| Compound | Symmetry | Method | Result |
|---|---|---|---|
| La5Sm3Mg2Cu2 | F-43m | PBEsol | ΔE(f → empty bands) in the Hubbard-I limit 5.5 eV |
| Zn4Ga4Mo3O16 | P63mc | HSE06 | computed minimum direct energy gap 3.03 eV |